DFT-LDA predicts that tetragonal Sr₃ZrHf₂O₉ (P4/mmm, #123) has a unit cell volume (15 atoms) of 203.3 Å³.